compound; symmetry; functional; remark; result
RuSbAs; P21/c; GGA-PBEsol; -; cell volume V (12 atoms) 224.4 Å³
MnCrAs2; Pmn21; GGA-PBEsol; -; "cell volume V (Z = 2) 110.2 Å³; volume per atom 13.78 Å³"
Ag8MoGe7Si8P24; Cm; r2SCAN meta-GGA; -; "cell volume V (96 atoms) 1931 Å³; volume per atom 20.11 Å³"
Ga8Co4RuFe; P4/mmm; PET-OMat-S (machine-learned potential); -; "cell volume V 192.3 Å³; number of formula units Z 1"
wurtzite AlAs; P63mc; rSCAN; -; "cell volume V 91.42 Å³; number of formula units Z 2"
BaPdAg2Ga4; R-3m; GGA-PBEsol; -; "cell volume V (hexagonal axes) 482.9 Å³; number of formula units Z 3; volume per atom 20.12 Å³"
NbHfC2; P4/mmm; PET-OMAD-S (machine-learned potential); -; "cell volume V 46.28 Å³; number of formula units Z 1; volume per atom 11.57 Å³"
SnInAgTi; Pmmm; GGA-PBEsol; -; cell volume V (Z = 1) 76.21 Å³
MgBa2LiSi2; P-4m2; GGA-PBE; -; "cell volume V (Z = 1) 168.5 Å³; volume per atom 28.08 Å³"
trigonal Te; -; r2SCAN meta-GGA; -; "cell volume V 108.5 Å³; number of atoms in the cell 3"
Ag3ScSr2; P4/mmm; r2SCAN meta-GGA; -; "cell volume V 154.9 Å³; number of formula units Z 1"
SiGe; P4322; HSE06 hybrid DFT; -; "cell volume V 170.7 Å³; number of atoms in the cell 8; volume per atom 21.33 Å³"
SnPb7; P3m1; GGA-PBE; -; "cell volume V 345.1 Å³; number of atoms in the cell 8"
InNb2Ta; P4/mmm; r2SCAN meta-GGA; -; "cell volume V (Z = 1) 75.20 Å³; volume per atom 18.80 Å³"
GaAl3As3Bi; R3m; r2SCAN meta-GGA; -; "cell volume V (hexagonal axes) 599.0 Å³; number of atoms in the cell 24; volume per atom 24.96 Å³"
Pd2V3; I4/mmm; GGA-PBEsol; -; "cell volume V 136.0 Å³; number of atoms in the cell 10"
ZnAu; Pmma; r2SCAN meta-GGA; doubtful; cell volume V (4 atoms) 62.45 Å³
InYSr2Te5; Cmc21; r2SCAN meta-GGA; -; "cell volume V 1252 Å³; number of atoms in the cell 36"
ordered Mg0.5Hg0.5Se; P3m1; GGA-PBEsol; -; "cell volume V 110.3 Å³; number of atoms in the cell 4"
Sb2Se3; Pnma; PET-OMAD-S+D3(BJ) (machine-learned potential); -; cell volume V (20 atoms) 491.5 Å³
AlRu2Mo; Fm-3m; PW91; -; cell volume V (16 atoms) 230.7 Å³
PtNiFeTi; P4/mmm; DFT-LDA; -; "cell volume V (8 atoms) 97.44 Å³; volume per atom 12.18 Å³"
In2Ti2N; R-3m; GGA-PBEsol; -; "cell volume V (hexagonal axes, 15 atoms) 242.0 Å³; volume per atom 16.13 Å³"
Al5NiCo2; R-3m; MACE-MPA-0 (machine-learned potential); -; "cell volume V (hexagonal axes) 334.8 Å³; number of formula units Z 3; volume per atom 13.95 Å³"